Simulation summary

At the r2SCAN meta-GGA level, triclinic Cu$_5$AlO$_4$ (P-1) shows a D$_{calc}$ of 6.38 g/cm^3, a formation energy ΔE$_{cp}$ relative to the most competing phases of 45 meV per atom, an E$_{coh}$ of 4.62 eV atom⁻¹ and a density of states at the Fermi level of 0.10 per eV per atom. According to r2SCAN meta-GGA, Ga4As3P (P-43m) has a dimensionless Fröhlich coupling strength for electrons of 0.071, an electron polaron binding energy of 2.8 meV, an electron effective mass including polaronic renormalisation of 0.073 m_e, a hole Fröhlich coupling constant of 0.164, a binding energy of the hole polaron of 6.4 meV and a hole-polaron mass m$_{pol}$ of 0.41 m_e.